Simulation summary

Q: What does HSE06 + SOC give for the AlAs₁₋ₓSbₓ (x = 0.5)–In₀.₁₂₅Al₀.₈₇₅As₀.₅Sb₀.₅ heterointerface, coherently strained to (001)-oriented AlAs₀.₅Sb₀.₅?
A: The conduction band offset (In₀.₁₂₅Al₀.₈₇₅As₀.₅Sb₀.₅ relative to AlAs₀.₅Sb₀.₅) is 0.087 eV, the valence band offset (AlAs₀.₅Sb₀.₅ relative to In₀.₁₂₅Al₀.₈₇₅As₀.₅Sb₀.₅) is -0.092 eV, the calculated energy gap of AlAs₀.₅Sb₀.₅ is 1.565 eV and the calculated energy gap of In₀.₁₂₅Al₀.₈₇₅As₀.₅Sb₀.₅ is 1.560 eV.

Task: estimate the a dielectric-dependent hybrid + SOC result for YScO3/KTaO3 on KTaO3(001) (remark: this method failed a lab check: barrier for electrons).
Answer: conduction band offset (KTaO₃ relative to YScO₃) -2.798 eV